Computed values

Compound, Symmetry, System, Method, Result
Hf2GaLaO6, No. 26, -, r2SCAN meta-GGA, computed band gap 3.05 eV
Bi2PdNiSr, No. 11, -, r2SCAN meta-GGA, n(Bi 6p) per atom summed over filled states 3.7; DOS-weighted average of E − EF over occupied Bi 6p states -3.05 eV
V2MgAg2BaO8, No. 147, v_V, HSE06 hybrid DFT, E(4-/5-) - E_VBM 3.94 eV; E_CBM - E(4-/5-) 0.49 eV
Cu2PrSi2, No. 139, -, r2SCAN+rVV10, ρ 6.55 g/cm^3; energy relative to the most stable decomposition products -72 meV per atom; total DOS at the Fermi energy 0.24 per eV per atom
orthorhombic tungstic oxide, No. 60, Sb_W, r2SCAN with HSE06 band edges, "zero-phonon transition energy for electron capture by the q = 0 defect 2.07 eV; Franck–Condon shift for electron capture at charge 0 1.19 eV; ⟨ħω⟩ (e⁻ capture, initial q = 0) 54 meV; Huang–Rhys factor (lower bound) for electron capture in the 0 charge state 22.2; classical nonradiative multiphonon (NMP) barrier for electron capture in charge state 0 0.16 eV; vertical emission energy for radiative electron capture by the 0 state 0.87 eV"
GaMgYS4, No. 74, -, r2SCAN meta-GGA, highest polar LO phonon frequency 394 cm⁻¹
Sn2Ni4Ca, No. 140, -, r2SCAN meta-GGA, reflectivity (450 nm) 38 %; reflectivity (550 nm) 39 %; reflectivity (633 nm) 44 %; reflectivity (650 nm) 47 %
SnZr2Se5, No. 156, -, HSE06 hybrid DFT, computed Eg^dir 1.04 eV; computed band-gap energy (incl. SOC) 0.27 eV